With r2SCAN, we obtain for AcRuSiH (space group P4/nmm) a N(E_F) of 0.26 per eV per atom.
With r2SCAN, we obtain for Y2CuSn (space group Amm2) a N(E_F) of 0.52 per eV per atom.
With r2SCAN, we obtain for Ca3Cu2Zn9 (space group Immm) a N(E_F) of 0.37 per eV per atom.
Calculations on Ge4SbTe5 (space group Immm) with r2SCAN+rVV10 yield a N(E_F) of 0.41 per eV per atom.
Calculations on Ti3Pt4Si4 (space group Immm) with r2SCAN yield a N(E_F) of 0.49 per eV per atom.
With r2SCAN, we obtain for Ba5Ga2Al3Sn (space group P-6m2) a N(E_F) of 0.23 per eV per atom.
With r2SCAN, we obtain for Ag14AuGa (space group Amm2) a N(E_F) of 0.25 per eV per atom.
With r2SCAN, we obtain for Zr2Ru (space group P4/mmm) a N(E_F) of 0.57 per eV per atom.
With r2SCAN, we obtain for YPd4In3 (space group P4/mmm) a N(E_F) of 0.41 per eV per atom.
Calculations on La7Sb (space group Fm-3m) with r2SCAN yield a N(E_F) of 0.97 per eV per atom.
With r2SCAN, we obtain for DyMn4Al8 (space group I4/mmm) a N(E_F) of 0.30 per eV per atom.
With r2SCAN, we obtain for NbCoZn2 (space group F-43m) a N(E_F) of 0.095 per eV per atom.
Calculations on wurtzite HgS (space group P6_3mc) with r2SCAN+rVV10 yield a N(E_F) of 0.003 per eV per atom.
Calculations on Ca8Pd3Pt2 (space group Cmmm) with r2SCAN yield a N(E_F) of 0.32 per eV per atom.
With r2SCAN, we obtain for Ba2Ga (space group Pnma) a N(E_F) of 1.08 per eV per atom.
Calculations on Ba2PdPt4Sn3 (space group P-4m2) with r2SCAN yield a N(E_F) of 0.53 per eV per atom.
Calculations on La3Pd9PtB2 (space group P-3m1) with r2SCAN yield a N(E_F) of 0.31 per eV per atom.
Calculations on Ba2CaCu2MoO8 (space group P4/mmm) with r2SCAN+U yield a N(E_F) of 0.11 per eV per atom.
With r2SCAN, we obtain for Ca2MgCu2 (space group Immm) a N(E_F) of 0.61 per eV per atom.
Calculations on Ti3Mn3GeSi2 (space group P-62m) with r2SCAN yield a N(E_F) of 0.41 per eV per atom.
Calculations on Ti2Fe3Pt4 (space group C2/m) with r2SCAN yield a N(E_F) of 0.60 per eV per atom.
Calculations on La2TlGe2 (space group P4/mbm) with r2SCAN yield a N(E_F) of 0.41 per eV per atom.
With r2SCAN, we obtain for Sc5Co2Rh (space group I4/mcm) a N(E_F) of 0.70 per eV per atom.
With r2SCAN, we obtain for Hf2TiPd2Cu2As4 (space group Pm) a N(E_F) of 0.38 per eV per atom.
Calculations on Ca2Au3In (space group Imm2) with r2SCAN yield a N(E_F) of 0.53 per eV per atom.
With r2SCAN, we obtain for Hf2BBi (space group R-3m) a N(E_F) of 0.57 per eV per atom.
Calculations on RaAgAmTe3 (space group Cmcm) with r2SCAN+rVV10 yield a N(E_F) of 0.51 per eV per atom.
With r2SCAN, we obtain for MgVCoRu (space group F-43m) a N(E_F) of 0.19 per eV per atom.
With r2SCAN, we obtain for YO (space group Fddd) a N(E_F) of 0.13 per eV per atom.
Calculations on Ba2Zn2Sn (space group Cmmm) with r2SCAN yield a N(E_F) of 0.49 per eV per atom.
With r2SCAN+rVV10, we obtain for Ba2SrIn2Bi4 (space group C2/m) a N(E_F) of 0.20 per eV per atom.
Calculations on Ti4RuCu (space group P4/mmm) with r2SCAN yield a N(E_F) of 0.63 per eV per atom.